DFT results

Task: estimate the DFT (r2SCAN) result for Zn3TeO6 [R3] (remark: signs depend on the cell's orientation).
Answer: EO coefficient r33 1.29 pm/V, EO coefficient r13 0.93 pm/V, EO coefficient r11 0.80 pm/V, EO coefficient r22 0.41 pm/V, EO coefficient r51 -0.27 pm/V and EO coefficient r41 -0.04 pm/V

Q: What does r2SCAN and r2SCAN+rVV10 give for LiC5H3O2N4·2H2O [P1, #1] (remark: signs depend on the cell's orientation)?
A: The EO coefficient r23 is 0.36 pm/V, the EO coefficient r52 is 0.32 pm/V, the EO coefficient r21 is 0.29 pm/V, the EO coefficient r31 is -0.25 pm/V, the EO coefficient r42 is -0.25 pm/V and the EO coefficient r13 is -0.02 pm/V.

Q: What does DFT (r2SCAN) give for TaTiLaO6 [C2, #5] (remark: signs depend on the cell's orientation)?
A: The EO coefficient r63 is 0.35 pm/V and the EO coefficient r61 is -0.33 pm/V.

Q: What does DFT (r2SCAN) give for chalcopyrite BeGeAs2 (remark: signs depend on the cell's orientation)?
A: The EO coefficient r63 is -1.47 pm/V and the EO coefficient r41 is -1.32 pm/V.